Calculated properties

Compound & Symmetry & Theory & Result \\
\hline
K$_2$LiInCl$_6$ & P4/mmm & PBEsol & volume of the unit cell (Z = 1) 264.0 Å³ \\
Li$_2$BeGeS$_4$ & I$\bar{4}$ & r2SCAN & unit cell volume (Z = 2) 293.9 Å³ \\
Ca$_2$Pt$_4$Ga$_3$As & P$\bar{4}$m2 & r2SCAN & cell volume 186.9 Å³; number of formula units Z 1 \\
Pd$_2$PtSe$_3$ & P4$_2$/mbc & r2SCAN & volume of the unit cell (Z = 8) 965.8 Å³ \\
SrMgZnGe$_2$ & F222 & PBEsol & unit-cell volume (Z = 4) 426.0 Å³ \\
BSF & R3m & LDA & unit cell volume (hexagonal axes, 9 atoms) 115.3 Å³ \\
CoBeB & P$\bar{6}$2m & r2SCAN & unit-cell volume (Z = 3) 67.50 Å³; volume per atom 7.500 Å³ \\
Zr2W2N3 & C2/m & PBEsol & cell volume V (14 atoms) 170.0 Å³ \\
Sr$_3$Al$_2$Ge$_2$ & Immm & PBEsol & cell volume 385.4 Å³; number of formula units Z 2 \\
Zn5S4Se & R3m & PBEsol+D3 & unit-cell volume (hexagonal axes) 590.9 Å³; number of formula units Z 3; volume per atom 19.70 Å³ \\
CoHf$_2$Se$_6$ & P$\bar{3}$m1 & r2SCAN+rVV10 & unit-cell volume 819.4 Å³; number of formula units Z 4 \\
Na$_3$Li$_2$TcO$_6$ & C2/m & r2SCAN & unit-cell volume (24 atoms) 246.7 Å³ \\
β-tridymite SiO2 & P63/mmc & RPBE & unit cell volume (Z = 4) 213.2 Å³ \\
Na$_2$GeBrCl$_3$ & Amm2 & revTPSS & unit cell volume (14 atoms) 359.5 Å³ \\
SrPd2Pt3 & P6/mmm & r2SCAN & unit cell volume (6 atoms) 111.1 Å³ \\
Cs$_2$Zn$_3$SnAs$_4$ & Ibam & r2SCAN+rVV10 & cell volume 1068 Å³; number of atoms in the cell 40 \\